Simulation summary

r2SCAN meta-GGA predicts that orthorhombic Fe₅Ga₃Ge₂ (space group Cmcm) has a lowest formation energy of an AB + BA antisite defect pair of 0.03 eV.

r2SCAN meta-GGA gives tetragonal HfCo₂Ni (space group P4/mmm) a heat of formation of -0.23 eV atom⁻¹.

r²SCAN+rVV10 gives hexagonal LaGaBi₂ (space group P6/mmm) a vibrational Helmholtz free energy at 50 K of 16 meV/atom, a vibrational Helmholtz free energy at 100 K of 7 meV/atom, a vibrational Helmholtz free energy at 200 K of -25 meV/atom, a vibrational Helmholtz free energy at 298 K of -68 meV/atom, a vibrational Helmholtz free energy at 600 K of -247 meV/atom and a vibrational Helmholtz free energy at 1000 K of -545 meV/atom.

HSE06 hybrid DFT gives orthorhombic Ti₂Nb₂CN₃ (space group Amm2) (remark: doubtful: it includes the strain energy of another functional's geometry) a heat of formation of -1.04 eV atom⁻¹.

HSE06 hybrid DFT gives tetragonal CuHg₂AlS₄ (space group I-4) a calculated smallest direct band-gap energy Eg,dir of 1.38 eV, a crystal density of 5.86 g/cc and an E_compound − E_competing phases of 7 meV/atom.

r2SCAN meta-GGA gives monoclinic K₃Na₂LiPoO₆ (space group Cc) an avg. Bader vol. (K) of 19.6 Å^3, an avg. Bader vol. (Na) of 8.5 Å^3, an avg. Bader vol. (Li) of 3.0 Å^3, an avg. Bader vol. (Po) of 12.1 Å^3 and an avg. Bader vol. (O) of 17.4 Å^3.

r2SCAN meta-GGA gives monoclinic CdBeTe₂ (space group Cm) a powder SHG coefficient of 25.7 pm/V, a maximum second-order NLO coefficient d for co-polarized fundamental and SH waves of 44.0 pm/V and a Miller δ of 0.101 pm/V.

r²SCAN+rVV10 predicts that CsAuBr2Cl (space group I4/mmm) has a heat of formation of -1.13 eV atom⁻¹.

PET-MAD-S 1.6 (machine-learned potential) gives trigonal Ga₂AlAs₃ (space group P31m) an elastic stiffness constant C44 of 32.53 GPa, a Hill-averaged Poisson ratio of 0.250, an empirically predicted hardness HV of 6.043 GPa, a polycrystalline longitudinal sound velocity of 5.034 km/s, an isotropic aggregate VS of 2.908 km/s and an elastic-constant Debye temperature TD of 338.6 K.

r2SCAN meta-GGA gives orthorhombic LaPd₂Ga₅ (space group Immm) a modulus of rigidity of 40.1 GPa, a modulus of elasticity in tension of 106 GPa, a Poisson's ratio of 0.32, a crystal density of 7.87 g/cc, a bulk modulus of 96.7 GPa and a universal anisotropy index A^U of 0.29.

r2SCAN meta-GGA predicts that CrMn2Ni9 (space group P4/mmm) has an atomic volume of 11.1 Å³/atom.

r²SCAN+U predicts that orthorhombic Ba₂YV₃O₈ (space group Pmmm) has a NN V–O separation of 1.83 angstrom, a NN Y–O separation of 2.40 angstrom and a NN Ba–O separation of 2.73 angstrom.